First-principles data

Q: What does GGA-PBEsol give for TiZrSi2O8 (P1)?
A: The unit cell volume is 256.7 Å³, the number of formula units Z is 1 and the volume per atom is 21.39 Å³.

Q: What does r²SCAN give for SnPb2In8 (P-3m1)?
A: The unit cell volume is 301.6 Å³ and the number of atoms in the cell is 11.

Task: estimate the PBE+D3 result for FeTe2O5Br (P21/c) (remark: D3 may have made this false).
Answer: unit cell volume (Z = 8) 1210 Å³ and volume per atom 16.81 Å³

Task: estimate the r2SCAN+rVV10 result for ordered Li3Rh2Pt4Ge1.5Si1.5 (P-3m1).
Answer: unit cell volume (24 atoms) 360.2 Å³ and volume per atom 15.01 Å³

Task: estimate the GGA-PBEsol result for H12CrAs4Cl2I (C2/m).
Answer: unit cell volume 764.2 Å³ and number of atoms in the cell 40

Q: What does HSE give for IrMn3Hf2 (R-3m) (remark: not the ground state)?
A: The unit cell volume (hexagonal axes, Z = 3) is 303.7 Å³.

Task: estimate the GGA-PBE result for IrCoLaSi2 (I-4m2).
Answer: unit cell volume 170.5 Å³ and number of formula units Z 2

Q: What does r²SCAN give for Ca4Li2Na2SbAsP2 (Pm)?
A: The unit cell volume is 317.2 Å³, the number of formula units Z is 1 and the volume per atom is 26.44 Å³.

Task: estimate the r²SCAN result for boron arsenide (BAs) (P63/mmc).
Answer: unit cell volume 49.79 Å³, number of formula units Z 2 and volume per atom 12.45 Å³

Q: What does rVV10 give for Cu3V (Pm-3m)?
A: The unit cell volume (Z = 1) is 52.40 Å³.

Task: estimate the revPBE result for simple cubic arsenic.
Answer: unit cell volume (1 atom) 20.91 Å³ and volume per atom 20.91 Å³

Task: estimate the HSE result for Cs2BiNb5O15 (P4bm).
Answer: unit cell volume (Z = 2) 663.8 Å³

Task: estimate the r²SCAN result for magnesium indium sulfide (MgIn2S4) (I-4).
Answer: unit cell volume 357.7 Å³ and number of formula units Z 2

Q: What does rev-vdW-DF2 give for NaCaTlSn (F-43m)?
A: The unit cell volume (16 atoms) is 439.4 Å³ and the volume per atom is 27.46 Å³.

Q: What does r²SCAN give for Be(BF4)F (Pnma)?
A: The unit cell volume is 304.1 Å³ and the number of formula units Z is 4.

Q: What does r²SCAN give for ZnCo4Mn (C2/m)?
A: The unit cell volume is 140.8 Å³ and the number of atoms in the cell is 12.

Q: What does r²SCAN give for ordered Ba2CaSn0.5Ge0.5Te4 (C2/m)?
A: The unit cell volume (32 atoms) is 1197 Å³ and the volume per atom is 37.41 Å³.

Task: estimate the LDA result for BiSb3S3Te3 (Cm).
Answer: unit cell volume (20 atoms) 546.4 Å³

Task: estimate the HSE result for CeNaSe2 (R-3m).
Answer: unit cell volume (hexagonal axes) 335.6 Å³ and number of formula units Z 3

Task: estimate the PET-MAD-S 1.6 (machine-learned potential) result for AgRaLiAs2 (F222).
Answer: unit cell volume (Z = 4) 478.8 Å³

Task: estimate the GGA-PBEsol result for TaWMoP3 (P3m1).
Answer: unit cell volume 87.68 Å³ and number of atoms in the cell 6

Q: What does r²SCAN give for TlSb4F13 (I-4)?
A: The unit cell volume is 599.8 Å³ and the number of formula units Z is 2.

Q: What does HSE give for Cd2P3Cl (C2/c)?
A: The unit cell volume is 548.9 Å³, the number of atoms in the cell is 24 and the volume per atom is 22.87 Å³.

Task: estimate the vdW-DF2 result for Co6NiGe (P-6m2).
Answer: unit cell volume 95.77 Å³, number of atoms in the cell 8 and volume per atom 11.97 Å³